r²SCAN gives SmMgPd in P-62m a phonon energy at which the cumulative resistivity at 77 K reaches 50% of its total of 9.4 meV.